{"compound": "monoclinic ScBi2FeO6", "space_group": "C2/m", "method": "GGA-PBE", "remark": "another spin order may be lower", "magnetic moment per formula unit [μB]": 2.86}
{"compound": "hexagonal U3NiRu2Al3", "space_group": "P-62m", "method": "r²SCAN", "magnetic moment per formula unit [μB]": 0.00}